Calculated properties

* CuAl2-type Ta2Ni: r2SCAN total spin moment 0.00 μB per formula unit
* orthorhombic CdZnS2 (Pmn21): HSE06 total spin moment 0.00 μB/formula unit
* trigonal InSiSe3 (P-31m): vdW-DF-cx magnetic moment per formula unit 0.00 μB
* Li3V5O10 (P-1): r²SCAN+U magnetic moment per formula unit 0.00 μB